We ran r²SCAN+rVV10, from the Fermi surface on BiIn4Te3 (I4/mmm) and found that its mean plasma frequency is 6.06 eV.